Calculated properties

When Li2Hf2MnF14 [C2/m] is calculated with DFT (r2SCAN) (remark: another spin order may be lower), the magnetic moment is 3.00 μB/formula unit.
When MnVF6 [R-3] is calculated with BLYP (remark: other calculations of this phase find no net moment), the magnetic moment is 6.0 μB per formula unit.
When triclinic Li4Ti3O7 [P1, No. 1] is calculated with r2SCAN+U, the net moment per formula unit is 0.00 μB.
When orthorhombic K2ZnSn [Cmcm, No. 63] is calculated with DFT (r2SCAN), the total magnetic moment is 0.00 μB/formula unit.
When tetragonal Mn3Ga is calculated with revPBE, the net magnetic moment is 1.81 μB per formula unit.
When monoclinic TiSe2S [P21/m, No. 11] is calculated with r2SCAN+rVV10, the net moment per formula unit is 0.00 μB.
We ran DFT (r2SCAN) on Ti2ReO6 [P42/mnm] (remark: the magnetic order is undecided) and found that its net magnetic moment per formula unit is 0.00 μB.
When trigonal Cu2CdSnO4 [P-3m1, No. 164] is calculated with DFT (PBEsol) (remark: another spin order may be lower), the total spin moment is 0.59 μB/formula unit.
We ran DFT (LDA) on orthorhombic VMnIrCo [Pmmm, No. 47] and found that its net magnetic moment is 1.01 μB per formula unit.
We ran DFT (r2SCAN) on tetragonal NbMn2Ni9 [P4/mmm, No. 123] (remark: the magnetic order is undecided) and found that its magnetic moment is 11.14 μB per formula unit.
We ran r2SCAN+rVV10 on orthorhombic Zn2TeS [Pna21, No. 33] and found that its magnetic moment is 0.00 μB per formula unit.
When FeCr2O4 [Fd-3m] is calculated with HSEsol (remark: in its own antiferromagnetic order), the magnetic moment per formula unit is 0.00 μB.